Calculated properties

crystal & space group & method & magnetic moment per atom [μ_B/atom] \\
\hline
Cs2BiPuO6 & Fm-3m, cubic & r²SCAN & 0.00 \\
Ti3V3N & Fd-3m & r²SCAN & 0.00 \\
Rb2LiGdBr6 & Fm-3m, cubic & r2SCAN+rVV10 & 0.70 \\
Sr3LaZn4 & P4/mmm, tetragonal & r²SCAN & 0.04 \\